Crystal, Space group, Method, Surface energy γ [J/m²], Φ [eV]
NaTa12Nb4W5Te2, P4/mmm, "r²SCAN, for its lowest face", 0.29, 1.94
Th3Te, P4/nmm, "r²SCAN, for its lowest face", 0.19, 3.96